{"compound": "silicon(110) covered by PtPb4", "method": "r²SCAN with HSE06 band edges", "remark": "this method failed its lab check", "electron barrier [eV]": 0.66, "hole barrier [eV]": 0.45}
{"compound": "La3ONSe2", "space_group": "No. 12", "system": "electrons", "method": "r²SCAN with spin–orbit coupling", "highest power factor over relaxation time (with a coefficient of at least 100 microvolt per K, 300 K) [×10¹⁰ W/(m K² s)]": 6.9}
{"compound": "BaPo", "space_group": "Fm-3m", "method": "Boltzmann equation in r²SCAN", "share of the lattice thermal conductivity that is tunnelling between modes at 300 K by the Boltzmann equation in r2SCAN [%]": 0.71, "ratio of the best direction's lattice thermal conductivity to the worst's at 300 K by the Boltzmann equation in r2SCAN": 1.00, "lattice thermal conductivity in its worst direction at 300 K by the Boltzmann equation in r2SCAN [W/(m K)]": 5.60, "mean width of the phonons, as a share of their frequency, at 300 K by the Boltzmann equation in r2SCAN [%]": 1.10, "mean lattice thermal conductivity in r2SCAN at 300 K [W/(m K)]": 5.6}
{"compound": "NiCe", "space_group": "No. 63", "method": "r2SCAN meta-GGA", "magnetisation [T]": 0.25, "spin polarisation at Fermi level [%]": 57}
{"compound": "ZrTiPd2Sn2", "space_group": "Pm", "method": "r2SCAN meta-GGA", "mean electron effective mass [m_e]": 0.79}
{"compound": "Mo3Al2C", "space_group": "P4132", "system": "(221) surface", "method": "r2SCAN meta-GGA", "surface energy [J/m2]": 2.27}
{"compound": "PtSnO4", "space_group": "No. 109", "system": "(1 1 0) surface, 11.6 Å thick", "method": "HSE06 hybrid DFT", "surface electron affinity [eV]": 6.09}
{"compound": "ordered MgHf0.5Ti0.5N2", "space_group": "No. 10", "method": "r²SCAN with spin–orbit coupling", "remark": "The undoped crystal's own electrons and holes change the coefficient by 10 μV/K or more up to 10¹⁸ per cm³ at 900 K, and the second set's often at heavier doping and lower temperature too. Those values hang on the gap, and on giving electrons and holes the same relaxation time. r2SCAN usually makes a gap too narrow. HSE06 gives these bands a gap of 1.54 eV", "undoped Seebeck coefficient with scattering by density of states (600 K) [μV/K]": -197, "undoped Seebeck coefficient with scattering by density of states (900 K) [μV/K]": -200}
{"compound": "ytterbium(100) grown on tantalum nitride (10-11) (P-62m)", "method": "r²SCAN+rVV10", "work of separation [J/m²]": 2.27, "shortest distance across [Å]": 2.43, "contact potential [eV]": -1.39}
{"compound": "Sc2Te1.875Se1.125", "space_group": "Fddd", "system": "random alloy", "method": "HSE06 hybrid DFT", "gaps to the conduction edge at other points (zone-boundary point k = (0, 1, 0)) [eV]": 0.80}
{"compound": "Cu4Ni3Hf2", "space_group": "No. 12", "method": "DFT (PBEsol)", "formation energy [eV/atom]": -0.34}
{"compound": "Zn2TiMg", "space_group": "No. 225", "method": "r2SCAN meta-GGA", "interband ε2 (3 eV)": 10, "interband ε2 (5 eV)": 15}